DFT results

crystal & symmetry & theory & result \\
\hline
ordered In$_{0.5}$Ga$_{0.5}$As & P3m1 & revTPSS & unit cell volume (4 atoms) 102.9 Å³; volume per atom 25.72 Å³ \\
AgTaS$_{2}$ & P6$_{3}$mc & r²SCAN+rVV10 & unit cell volume (Z = 2) 142.7 Å³; volume per atom 17.84 Å³ \\